Calculations on Y2IrGa (space group P4/mmm) with DFT-r2SCAN yield an ε$_2$ at 0.5 eV excluding the intraband (Drude) term of 39, an ε$_2$ at 0.75 eV excluding the intraband (Drude) term of 45, an ε$_2$ at 1 eV excluding the intraband (Drude) term of 29, an ε$_2$ at 1.25 eV excluding the intraband (Drude) term of 19, an ε$_2$ at 1.5 eV excluding the intraband (Drude) term of 18 and an ε$_2$ at 2 eV excluding the intraband (Drude) term of 14.
Calculations on SrPtAl (space group P4/nmm) with DFT-r2SCAN yield an ε$_2$ at 3 eV excluding the intraband (Drude) term of 4.3 and an ε$_2$ at 5 eV excluding the intraband (Drude) term of 4.7.